DFT results

Task: estimate the r2SCAN with HSE06 band edges result for a Mo vacancy in Mg<sub>2</sub>Mo<sub>3</sub>O<sub>8</sub> [No. 186] (Δμ at the growth limit of lowest defect ΔH<sub>f</sub>) (remark: further charges may be stable).
Answer: energy of formation for net charge 0 with the electron chemical potential at the VBM 2.70 eV

Task: estimate the PBEsol result for Hf<sub>3</sub>S<sub>8</sub>Zr [No. 12].
Answer: average volume per atom 22.2 Å³ per atom

Task: estimate the r2SCAN+rVV10 with HSE06 band edges result for a film of tetragonal Si<sub>3</sub>Ge(210) [diamond structure (310)] on tetragonal silver aluminum selenide (110).
Answer: VBM of Si<sub>3</sub>Ge relative to AgAlSe<sub>2</sub> 1.15 eV and CBM of Si<sub>3</sub>Ge relative to AgAlSe<sub>2</sub> -0.333 eV

Task: estimate the r2SCAN result for KAuSn3 [I4mm].
Answer: average interband dielectric loss factor ε″ over the 800–2500 nm band 27

Q: What does Boltzmann equation in r2SCAN give for RaS [Fm-3m] (temperature: 300)?
A: The isotropic average of the lattice thermal conductivity at 300 K at the r2SCAN level is 6.53 W/mK, the minimum over directions of the lattice thermal conductivity κ<sub>l</sub> at 300 K from r2SCAN Boltzmann transport is 6.53 W/mK, the max-to-min anisotropy ratio of the phonon thermal conductivity at 300 K from r²SCAN BTE calculations is 1.00, the mean fractional phonon linewidth at T = 300 K from r²SCAN Boltzmann transport calculations is 3.63 % and the Wigner coherence term as a fraction of the total lattice thermal conductivity at 300 K (r2SCAN, Boltzmann transport) is 0.80 %.

Q: What does r2SCAN give for corundum-type Lu<sub>2</sub>S<sub>3</sub>?
A: The mean Bader charge on lutetium atoms is 2.02 e and the mean Bader charge on sulfur atoms is -1.35 e.

Q: What does r2SCAN give for AgGeSbSe<sub>3</sub> [No. 9]?
A: The volumetric mass density is 5.82 g/cm³ and the atomisation energy per atom is 3.03 eV per atom.

Task: estimate the r2SCAN result for B<sub>4</sub>MgO<sub>7</sub> [No. 63].
Answer: B/G 1.61, longitudinal sound velocity v<sub>L</sub> 11.1 km/s, shear-wave speed c<sub>s</sub> 6.47 km/s, Debye sound velocity v<sub>D</sub> 7.17 km/s, characteristic Debye temperature Θ 1089 K and minimum lattice thermal conductivity 3.5 W/mK